Simulation summary

[r2SCAN+U+rVV10] FrNiCl3 (P63/mmc): ΔE to next VB (same spin) = 0.00 eV